W2Fe3Pt4 (C2/m) by r2SCAN -> electrons per atom (filled shells, W 5d) 5.0, band centre from the Fermi level (filled shells, W 5d) -3.35 eV, electrons per atom (filled shells, Fe 3d) 6.6, band centre from the Fermi level (filled shells, Fe 3d) -3.12 eV, electrons per atom (filled shells, Pt 5d) 8.9, band centre from the Fermi level (filled shells, Pt 5d) -4.44 eV
La₄PdZn (P4/mcc, no. 124) by r2SCAN -> field gradient Vzz (Pd) -3.70 ×10²¹ V/m², field gradient's asymmetry (Pd) 0.00, quadrupole coupling size (Pd) 59.0 MHz, highest NQR line (Pd) 17.7 MHz
Au₁₀Ge₂Sr (Fmmm, no. 69) by r2SCAN -> reflectance (450 nm) 58 %, reflectance (550 nm) 70 %, reflectance (633 nm) 72 %, reflectance (650 nm) 73 %
CaF₈Li₂Rh (Cmmm, no. 65) by r2SCAN -> energy above hull 76 meV/atom, cohesive energy 4.28 eV/atom, density 3.49 g/cm³
AuCuNi₂Se₈ (C2/m, no. 12), on the lattice of Ni2CuAuTe8 by r2SCAN+rVV10 -> mean distance to the nearest neighbour 2.413 Å, mean distance from the Se site to its 3 nearest neighbours 2.488 Å
AsGeSe (C2/m, no. 12), ultrathin sheet, 5 layers by rVV10 -> surface electron affinity 4.8 eV
H₃LiO₅S (Pna2₁, no. 33), hydrogen vacancy, site 4a at 0.01 0.18 0.48 by r2SCAN with HSE06 band edges (remark: further charges may be stable) -> zero phonon line (electron capture at charge 0) 5.29 eV, relaxation energy (electron capture at charge 0) 1.97 eV, mean phonon energy (electron capture at charge 0) 184 meV, classical barrier to nonradiative capture (electron capture at charge 0) 1.41 eV, emission peak if radiative (electron capture at charge 0) 3.33 eV, emission width at 300 K (electron capture at charge 0) 1.42 eV
AgPb4O4Cl (P4/n), (001) surface, ending in half a plane of Cl over 4 Pb by r2SCAN+rVV10 -> outer atoms move out from slab middle (Cl) -0.19 Å
SrBe2N2 (I4/mcm), Mn on Be's site, in the growth that favours it most by r2SCAN with HSE06 band edges (remark: further charges may be stable) -> formation energy with Fermi level at valence band top (charge 0) 1.82 eV, formation energy with Fermi level at valence band top (charge -1) 4.90 eV
CsF₇Sb₂ (C2/c, no. 15), hole transport by r2SCAN with spin–orbit coupling -> Seebeck coefficient at 300 K (doping 1e+18 per cm³) 628 μV/K, Seebeck coefficient at 300 K (doping 1e+19 per cm³) 430 μV/K, Seebeck coefficient at 300 K (doping 1e+20 per cm³) 236 μV/K, Seebeck coefficient at 300 K (doping 1e+21 per cm³) 67 μV/K
CuLaMg₂ (F4̄3m, no. 216) by r2SCAN -> formation energy -0.1 eV/atom
AuCrInTe₃ (Cmcm, no. 63) by r2SCAN+rVV10 -> volume 26 Å³/atom
a-Si₀.₆₂Al₀.₃₁Ge₀.₀₇O₁.₈₄₅ by r2SCAN+rVV10 (remark: a learned potential made the glass) -> density 2.547 g/cm³, Young's modulus 75.408 GPa, mean coordination of the cations 4.048, mean bond length 1.674 Å, formation energy -2.898 eV/atom
Nb₂O₁₂Sr₄TiW (I4/mmm, no. 139) by r2SCAN -> net magnetic moment 0.0 μB/atom
Sr3GaP3 (Cmce) by r2SCAN+rVV10 -> energy above hull 0.0 meV/atom, cohesive energy 3.98 eV/atom, density 3.82 g/cm³
Ag₃AuIn₂Y₆ (I4mm, no. 107) by SevenNet-0 (machine-learned potential) -> formation energy -0.5 eV/atom